Calculated properties

Cl6 K1 Tl2 U1 (space group C2/m) was studied in r2SCAN+U, where its magnetic moment equals 3.0 μB per formula unit.

Nb1 O4 Sn2 (space group P4<sub>2</sub>/m) was studied in r2SCAN, where its magnetic moment equals 0.00 μB per formula unit.

Al3 Cd1 La2 (space group R-3m) was studied in r2SCAN, where its magnetic moment equals 0.00 μB per formula unit.

Co4 Pt1 W1 (space group F-43m) was studied in r2SCAN (remark: another spin order may be lower), where its magnetic moment equals 6.27 μB per formula unit.

B1 H1 N1 (space group P2<sub>1</sub>/c) was studied in r2SCAN+rVV10, where its magnetic moment equals 0.00 μB per formula unit.

Within r2SCAN+U, Ag1 Cl3 Mn1 (space group Pm-3m) is found to have a magnetic moment of 0.00 μB per formula unit.

Within TM, Co1 Mo4 Nb1 (space group Cmmm) (remark: another spin order may be lower) is found to have a magnetic moment of 1.99 μB per formula unit.

chalcopyrite CuBSe<sub>2</sub> (space group I-42d) was studied in HSEsol, where its magnetic moment equals 0.00 μB per formula unit.

C15 ZrFe2 (space group Fd-3m) was studied in mBEEF, where its magnetic moment equals 3.42 μB per formula unit.

Within r2SCAN, Au3 Cu6 Ge1 (space group P2<sub>1</sub>/m) is found to have a magnetic moment of 0.00 μB per formula unit.

Within HSE06+D3, LaSBr (lanthanum sulfobromide) (space group Pbca) is found to have a magnetic moment of 0.00 μB per formula unit.

zinc orthosilicate phase II was studied in r2SCAN, where its magnetic moment equals 0.00 μB per formula unit.